Computed values

Task: estimate the DFT (r2SCAN) result for OsSb2 (Pnnm).
Answer: principal EFG component Vzz at the Sb site -25.0 ×10²¹ V/m², EFG asymmetry (Sb) 0.63, absolute value of the nuclear quadrupole coupling constant of antimony 328 MHz and position of the highest-frequency peak in the antimony NQR spectrum 92.3 MHz

Task: estimate the DFT (r2SCAN) result for tetragonal Sc2AgSi2 (P4/mbm, No. 127).
Answer: principal EFG component Vzz at the Si site -3.36 ×10²¹ V/m² and EFG asymmetry (Si) 0.27